Computed values

TiVMoZn in P4mm, no. 99
functional: DFT (r2SCAN)
volume-normalized absorption cross section of a small nanosphere in water (400–700 nm): 10 μm²/μm³
volume-normalized absorption cross section of a small nanosphere in water (700–1350 nm): 3.6 μm²/μm³